First-principles data

| Crystal | Space group | Case | measured | Method | Remark | Result |
|---|---|---|---|---|---|---|
| Na4OAt2 | I4/mmm | - | - | r²SCAN+rVV10 | - | m*_DOS (electrons) 0.23 m_e; effective density of states at the conduction band edge at 300 K 2.7e+18 cm^-3; energy separation to the next conduction band 1.85 eV; effective mass of a hole (m*h) 5.3 m_e; mh* (DOS) 7.2 m_e; 300 K effective density of valence-band states NV 4.9e+20 cm^-3 |
| InAl2P3 | Imm2 | -1.2% biaxial strain in the (001) plane | - | GFN1-xTB (tight binding) | - | atomic volume 22.7 Å³ per atom |
| Ru5 Si4 Zn1 | #123 | - | - | r2SCAN meta-GGA | - | enthalpy of formation -0.57 eV per atom |
| Sn2Sb2Te5 | P-3m1 | holes | - | r²SCAN + SOC | The undoped crystal's own electrons and holes change the coefficient by 10 μV/K or more up to 10¹⁸ per cm³ at 300 K, up to 10¹⁹ at 600 K and up to 10²⁰ at 900 K, and the second set's often at heavier doping and lower temperature too. Those values hang on the gap, and on giving electrons and holes the same relaxation time. r2SCAN usually makes a gap too narrow. HSE06 gives these bands a gap of 0.15 eV | maximum power factor divided by relaxation time at 300 K 29 ×10¹⁰ W/(m K² s); maximum power factor divided by relaxation time at 600 K 54 ×10¹⁰ W/(m K² s) |
| ordered In0.75Al0.25N | #8 | at T = 300 K | - | r2SCAN meta-GGA | - | lattice thermal conductivity κL 59 W m⁻¹ K⁻¹; κL (isotopically pure) 59 W m⁻¹ K⁻¹; κph with boundary scattering for 100 nm grains 19 W m⁻¹ K⁻¹; lattice heat diffusivity 27 mm²/s; constant-volume volumetric heat capacity ρc_v 2.17 MJ/(m³ K); anharmonic phonon linewidth as a percentage of phonon frequency (weighted by heat capacity) 0.38 |
| Ag2 Cs1 P2 Se6 | #2 | - | - | r²SCAN+rVV10 | - | N(EF) 0.52 per eV per atom |
| MnCo3C | Pm-3m | - | - | r2SCAN meta-GGA | - | wavelength of the reflectance dip 680 nm; R at the reflectance dip 48 % |
| ceria (CeO2) | Fm-3m | +1% biaxial strain in the (001) plane | unstrained CeO2 (Fm-3m): thermal conductivity = 11.7 W/(m K) (320 K), thermal conductivity = 12.1 W/(m K) (ceramic, 99+% pure, density 7.0 g/cm3) | r2SCAN meta-GGA | - | lowest ω_opt(Γ) (< 0 if imaginary) 258.8 cm-1; mean κ_lat (T = 300 K) 11.84 W m⁻¹ K⁻¹; in-plane (⊥ c) lattice thermal conductivity at 300 K 11.72 W m⁻¹ K⁻¹; κph ∥ c at 300 K 12.08 W m⁻¹ K⁻¹; isotopically pure lattice thermal conductivity κ_pure at 300 K, averaged over x, y and z 11.86 W m⁻¹ K⁻¹ |
| Mo4 Zr1 | #87 | (100)-oriented surface, d_slab = 10.7 Å | - | r²SCAN+rVV10 | - | density of states within about 0.2 eV of the Fermi energy 0.834 states/eV per atom |
| cubic Ti3AlN(100)/tetragonal Cu2ZnSiTe4(001) stack | - | - | - | r²SCAN+rVV10 | this method failed a lab check: work of separation | ideal work of separation 1.63 J/m² |
| Li2SnO3 | Cmmm | -1.2% uniaxial strain along [100] | - | DSH | - | theoretical Eg 5.92 eV |
| Cu3 Ge2 Mn2 Se8 Zn1 | #81 | - | - | r2SCAN meta-GGA | - | bulk elastic modulus 59 GPa |
| Na2CrSe3 | C2/m | - | - | r2SCAN meta-GGA | - | Cr 3d PDOS at EF (states/eV/Cr atom) 0.39; Se 4p PDOS at EF (states/eV/Se atom) 0.50 |
| Cl6 Cu2 K2 Li1 | #12 | - | - | r²SCAN+rVV10 | - | enthalpy of formation -1.51 eV per atom |
| Na12Bi4O11 | Cm | - | - | r²SCAN+rVV10 | - | enthalpy of formation -1.50 eV per atom |
| ordered CoSb0.25As0.75 | #6 | - | - | r2SCAN meta-GGA | - | N(EF) 0.48 per eV per atom |
| Bi1 S5 Sb1 Sr2 | #36 | - | - | r²SCAN+rVV10 | - | EFG tensor eigenvalue Vzz for Bi -16.5 ×10²¹ V/m²; EFG asymmetry (Bi) 0.04; magnitude of the Bi quadrupole coupling constant 169 MHz; max. NQR freq. (Bi) 28.1 MHz; EFG tensor eigenvalue Vzz for Sb -6.88 ×10²¹ V/m²; EFG asymmetry (Sb) 0.91 |
| Ga9 Sc2 Zr1 | #123 | - | - | r2SCAN meta-GGA | - | average Bader charge of Sc 1.40 e; average Bader charge of Zr 1.29 e; average Bader charge of Ga -0.45 e |
| Pd2 Te1 | #194 | - | - | r2SCAN meta-GGA | - | density 9.660 g/cm^3; avg. NN distance rNN 2.698 Å; unit-cell parameter a 3.958 Å; c 8.629 Å; average Pd-site bond length (7 nearest neighbors) 2.725 Å |
| C1 Fe2 | #140 | - | C1 Fe2 (ε): saturation moment per atom = 1.15 μB | r²SCAN+rVV10 | - | net magnetic moment μ 1.45 μB/atom |
| Mn3 P1 | #82 | (100)-oriented surface | - | r2SCAN meta-GGA | - | surface energy σ 1.47 J/m² |
| melanothallite (Cu2OCl2) | - | - | - | r2SCAN meta-GGA | - | average frequency weighted by the Cu partial VDOS 187 cm-1; average frequency weighted by the O partial VDOS 452 cm-1; average frequency weighted by the Cl partial VDOS 180 cm-1 |
| Cu3 Ge4 La2 Mn1 | #115 | - | - | r2SCAN meta-GGA | - | enthalpy of formation -0.58 eV per atom |
| ordered MgTe0.25Se0.75 | #160 | V_Te center, Δμ at the growth limit of lowest defect ΔHf | - | r²SCAN+rVV10 with HSE06 band edges | - | formation energy in the +2 charge state with the Fermi level at the valence band maximum -0.49 eV; formation energy in the +1 charge state with the Fermi level at the valence band maximum 0.30 eV; formation energy in the 0 charge state with the Fermi level at the valence band maximum 1.16 eV; formation energy in the -1 charge state with the Fermi level at the valence band maximum 3.66 eV; formation energy in the -2 charge state with the Fermi level at the valence band maximum 6.82 eV |